[PBEsol+DMFT] ordered VSe₁.₅Te₀.₅ [R3m], using the Mo₂Se₃Te cell parameters: electronic heat capacity coefficient = 19.482 mJ/(mol K²)
[a learned potential, harmonic, on a structure that the potential relaxed and DFT didn't] double perovskite Ba₂MnWO₆: edge ratio ν_high/ν_low of the lowest-lying vibrational band gap predicted by an ML potential (1 for a gapless spectrum) = 1.03, vibrational zero-point energy calculated with a machine learning force field = 56.1 meV per atom, S_vib (298 K, MLIP) = 241 J/(mol K)
[PBEsol+DMFT] WNb [Fd3̄m]: electronic heat capacity coefficient = 2.972 mJ/(mol K²)
[r²SCAN] Au₇GaBi₂ [P4̄m2]: ΔE_hull = 80 meV per atom, cohesive energy = 3.11 eV atom⁻¹, total density of states (TDOS) at EF = 0.35 per eV per atom, unrenormalized Sommerfeld coefficient γ0 = 8.3 mJ/(mol K²), mass density = 14.88 g/cm3, formation energy per atom including spin-orbit coupling = 0.042 eV atom⁻¹